Calculated properties

Compound & Symmetry & Theory & Remark & Total magnetic moment per formula unit [μB] \\
\hline
Gd3Ni & Cmcm & r²SCAN & - & 24.0 \\
LiFeTi2O6 & R3 & PBEsol & not the ground state & 5.0 \\
Tl2Ca2Pb2Mg3Ge4S16 & I-42d & HSE06 & - & 0.00 \\
TaKS2 & R-3m & r²SCAN & - & 0.00 \\
Ta6Ba7O21 & R-3m & r²SCAN & - & 0.00 \\
PdCo4 & C2/m & r²SCAN & another spin order may be lower & 7.74 \\
BiTl5O4 & P1 & r²SCAN & - & 0.00 \\
Au2PdCl4 & P-1 & r²SCAN+rVV10 & - & 0.00 \\
RuAlO3 & P2/c & r²SCAN & the magnetic order is undecided & 0.00 \\
WMo7 & P4/mmm & r²SCAN & - & 0.00 \\
CaNiCrO9P2 & Pnma & r²SCAN+U & - & 0.00 \\
FeTa4Ge & P4/nbm & r²SCAN & - & 0.00 \\
AlMn2P2 & Cmmm & r²SCAN & another spin order may be lower & 5.54 \\
Mg2MnP2O8 & P21/c & r²SCAN+U & - & 0.00 \\
orthorhombic MoB & - & r²SCAN & - & 0.00 \\
CdCsP7 & R3 & r²SCANh & - & 0.00 \\
UNiBaSe3 & Cmcm & r²SCAN+rVV10 & - & 2.00 \\
Fe3Ru3Lu2Si4 & P2/m & r²SCAN+rVV10 & another spin order may be lower & 5.62 \\
NiLaSiN & P4/nmm & r²SCAN & - & 0.00 \\
SrTa2O6 & Pbam & r²SCAN & - & 0.00 \\
Hg3Li5 & P4/mmm & r²SCAN+rVV10 & - & 0.00 \\
BiSc2La2Sb & I4mm & r²SCAN+rVV10 & - & 3.59 \\
ReCs2Cl5F & I4mm & r²SCAN+rVV10 & - & 0.00 \\
GaCoFe8 & P4/m & r²SCAN & - & 22.73 \\
Co3Y4 & R-3m & r²SCAN & - & 0.00 \\
GaZnAgSe3 & Cm & r²SCAN & - & 0.00 \\
V4Cr3CaO12 & P-1 & PBE+U & another spin order may be lower & 16.0 \\
Pt4Co3O8Cl6 & P-3 & r²SCAN+U+rVV10 & the magnetic order is undecided & 9.00 \\
Na2RuTaO6 & P21/c & r²SCAN+rVV10 & - & 0.00 \\
Cu2ZnSiSe2S2 & C2 & HSE06+D3 & - & 0.00 \\
FeAg2O4 & Fddd & r²SCAN+U & - & 4.00 \\
TcV3B4 & Pmm2 & r²SCAN & - & 0.00 \\